Simulation summary

When rhombohedral TaVMoC2 (R3m, No. 160) is calculated with r²SCAN, the unit cell volume (hexagonal axes, 15 atoms) is 171.6 Å³.

We ran r²SCAN on monoclinic Na2PaHfSe4 (P2/m, No. 10) and found that its conventional cell volume (8 atoms) is 191.8 Å³.

When monoclinic FeNiSi2 (P21, No. 4) is calculated with r²SCAN, the volume of the conventional unit cell (Z = 2) is 86.08 Å³.

When orthorhombic Rb3Ag2I5 (Immm, No. 71) is calculated with r²SCAN+D3(BJ)-ATM, the unit cell volume is 776.0 Å³ and the number of formula units Z is 2.

We ran r²SCAN+D3(BJ)-ATM on tetragonal Be3ZnO4 (I-42m, No. 121) and found that its cell volume is 125.9 Å³, its number of atoms in the cell is 16 and its volume per atom is 7.870 Å³.

When orthorhombic GeZrO4 (Cmmm, No. 65) is calculated with DFT-LDA, the volume of the unit cell (12 atoms) is 129.8 Å³ and the volume per atom is 10.82 Å³.

When monoclinic BiSb3Se4Te2 (Pm, No. 6) is calculated with rVV10, the conventional cell volume (10 atoms) is 306.6 Å³ and the volume per atom is 30.66 Å³.

We ran OFR2 on AlB2-type CrB2 (P6/mmm, No. 191) (remark: doubtful) and found that its conventional cell volume is 23.20 Å³ and its number of formula units Z is 1.

We ran GGA-PBEsol on monoclinic Zr4Ta2C5 (C2/m, No. 12) and found that its volume of the conventional unit cell (Z = 2) is 289.2 Å³ and its volume per atom is 13.15 Å³.

When CuP2MoSe6 (C2/m) is calculated with rev-vdW-DF2, the unit-cell volume is 867.3 Å³ and the number of atoms in the cell is 40.

When indium beta-alumina (InAl11O17) is calculated with HSE, the unit cell volume (58 atoms) is 619.4 Å³ and the volume per atom is 10.68 Å³.

When orthorhombic MnFe3Co2 (Cmmm, No. 65) is calculated with PET-OMat-S (machine-learned potential), the volume of the unit cell is 137.9 Å³ and the number of atoms in the cell is 12.